Calculated properties

## delta-GaSe (P6₃mc), point defect Cd_Ga
a hydrogen-like model (on r2SCAN+rVV10's band mass) results
remark: a hydrogen-like estimate
acceptor CTL w.r.t. VBM: 0.06 eV
ionization energy of the deepest defect level, measured from the nearer band edge: 0.06 eV

## monoclinic Cu2SiS3 (Cc), B on Si's site
a hydrogen-like model (on r2SCAN's band mass) results
remark: a hydrogen-like estimate
acceptor CTL w.r.t. VBM: 0.13 eV
ionization energy of the deepest defect level, measured from the nearer band edge: 0.13 eV

## Bi4O4Se3 (Amm2, no. 38), aluminum dopant on a bismuth site
r2SCAN, against HSE06's band edges results
acceptor CTL w.r.t. VBM: 0.79 eV
ionization energy of the deepest defect level, measured from the nearer band edge: 0.44 eV

## BeTe (F4̄3m), point defect P_Te
a hydrogen-like model (on r2SCAN's band mass) results
remark: a hydrogen-like estimate
acceptor CTL w.r.t. VBM: 0.13 eV
ionization energy of the deepest defect level, measured from the nearer band edge: 0.13 eV

## Hf₃Zr₃Mo₄N₆S₈Br₄F₂ (P3), point defect P_S
r2SCAN+rVV10, against HSE06's band edges results
acceptor CTL w.r.t. VBM: 0.32 eV
ionization energy of the deepest defect level, measured from the nearer band edge: 0.32 eV
acceptor-related emission peak energy: 1.67 eV
defect capture barrier Eb (classical): 4.03 eV

## Ga₇AlP₈ (F4̄3m), point defect Mg_Al
a hydrogen-like model (on r2SCAN's band mass) results
remark: a hydrogen-like estimate
acceptor CTL w.r.t. VBM: 0.07 eV
ionization energy of the deepest defect level, measured from the nearer band edge: 0.07 eV

## Ag₂GeS₃ (Cmc2₁), point defect Ti_Ge
r2SCAN, against HSE06's band edges results
acceptor CTL w.r.t. VBM: 1.60 eV
ionization energy of the deepest defect level, measured from the nearer band edge: 0.04 eV